Sn2FeNbO6 [Pmm2]; rev-vdW-DF2; cell volume V: 137.9 Å³; number of formula units Z: 1; volume per atom: 13.79 Å³
Cs3P2Br9 [R3m]; r2SCAN+rVV10; conventional cell volume (hexagonal axes, 42 atoms): 1375 Å³
LaRu2SiAs [I4mm]; rev-vdW-DF2; unit cell volume (10 atoms): 183.2 Å³
Au3Ge4 [C2/m]; r2SCAN meta-GGA; unit-cell volume: 280.6 Å³; number of atoms in the cell: 14
Ca2MgRh2 [P4/mbm]; DFT (PBEsol); volume of the conventional unit cell (10 atoms): 207.2 Å³; volume per atom: 20.72 Å³
SnGeSTe [Cm]; r2SCAN meta-GGA; volume of the conventional unit cell (8 atoms): 216.5 Å³
BiAl3O6 [P2_1/c]; r2SCAN+rVV10; volume of the unit cell: 824.0 Å³; number of atoms in the cell: 80
WAl31Bi16P16 [C2]; r2SCANh; cell volume V: 3255 Å³; number of formula units Z: 2
scheelite-type RbIO4; HSE06 hybrid DFT; unit cell volume (Z = 4): 475.7 Å³
NbWC2 [P-6m2]; DFT (PBE); cell volume (Z = 1): 50.46 Å³; volume per atom: 12.62 Å³
LiH [F-43m]; HSEsol; unit cell volume: 76.88 Å³; number of atoms in the cell: 8
ZnAl2GeN4 [Pc]; r2SCAN+rVV10; volume of the conventional unit cell (16 atoms): 173.0 Å³
Ca4In2Te5 [P-3m1]; r2SCAN meta-GGA; cell volume V (11 atoms): 359.6 Å³
Rb2Sc2SnS6 [C2/m]; r2SCAN+rVV10; cell volume V: 570.0 Å³; number of formula units Z: 2; volume per atom: 25.91 Å³
Tl2ZrCl4Br2 [C2/m]; DFT (PBEsol); unit cell volume: 525.5 Å³; number of formula units Z: 2; volume per atom: 29.20 Å³
SrCu2O2 [I4_1/amd]; DFT (PBEsol); volume of the unit cell (Z = 4): 285.1 Å³; volume per atom: 14.26 Å³
Ta2Co3OsBe2 [Pn-3m]; r2SCAN meta-GGA; cell volume: 199.4 Å³; number of atoms in the cell: 16; volume per atom: 12.46 Å³
C15 CaAl2 [Fd-3m]; SevenNet-l3i5 (machine-learned potential); unit-cell volume: 516.0 Å³; number of atoms in the cell: 24
SrHgPBr [Pmm2]; PBE+D3(BJ); unit-cell volume: 116.9 Å³; number of atoms in the cell: 4
Fe3ZnB2 [C2/m]; r2SCAN meta-GGA; unit cell volume (24 atoms): 231.1 Å³
double perovskite Cs2NaScBr6 [Fm-3m]; DFT (PBEsol); unit-cell volume: 1325 Å³; number of formula units Z: 4
RuVO4 [P2_1/c]; DFT (PBEsol); volume of the unit cell: 109.0 Å³; number of formula units Z: 2
Ca3HfCAs2 [P-6m2]; MACE-MPA-0 (machine-learned potential); volume of the conventional unit cell (7 atoms): 175.9 Å³
RbAcCuO3 [C2/m]; r2SCAN meta-GGA; unit cell volume: 413.5 Å³; number of formula units Z: 4
Sc8Fe3RuPd4 [I4/mmm]; r2SCAN meta-GGA; volume of the unit cell: 529.0 Å³; number of atoms in the cell: 32
ErPdAsP [P4/nmm]; PBEsol+U (remark: doubtful: the run may have ended in a false, metastable or unconverged electronic or spin state); cell volume V (Z = 2): 148.6 Å³
MgZnSSe [R3m]; MACE-MPA-0 (machine-learned potential); volume of the conventional unit cell (hexagonal axes): 566.3 Å³; number of atoms in the cell: 24; volume per atom: 23.59 Å³
Cd2SeTe [R-3m]; HSEsol; unit cell volume (hexagonal axes): 587.9 Å³; number of atoms in the cell: 24
BeAlB [F-43m]; DFT (PBE); unit cell volume (12 atoms): 122.2 Å³
KLaHfNbO6 [F-43m]; DFT (PBEsol); unit-cell volume: 530.2 Å³; number of atoms in the cell: 40
InSn2Se4 [I-42d]; DFT (PBEsol); cell volume: 771.3 Å³; number of atoms in the cell: 28
HfOTe [P4/nmm]; r2SCAN meta-GGA; unit cell volume: 121.3 Å³; number of atoms in the cell: 6